First-principles data

Q: What does r²SCAN give for BaBe2Si2O7 (Pmn21)?
A: The largest component of the Pockels tensor is 0.87 pm/V, the (n³r)_max is 4.34 pm/V and the max. EO figure of merit n³r/εr (εr parallel to the field) is 0.49 pm/V.

Q: What does r²SCAN give for hexagonal CdLiBO3?
A: The largest component of the Pockels tensor is 1.40 pm/V, the (n³r)_max is 8.10 pm/V and the max. EO figure of merit n³r/εr (εr parallel to the field) is 1.12 pm/V.

Q: What does r²SCAN give for Al2SrO4 (No. 173)?
A: The largest component of the Pockels tensor is 0.64 pm/V, the (n³r)_max is 2.90 pm/V and the max. EO figure of merit n³r/εr (εr parallel to the field) is 0.29 pm/V.

Task: estimate the r²SCAN result for ScLa3O6 (No. 36).
Answer: largest component of the Pockels tensor 3.88 pm/V, (n³r)_max 32.8 pm/V and max. EO figure of merit n³r/εr (εr parallel to the field) 1.92 pm/V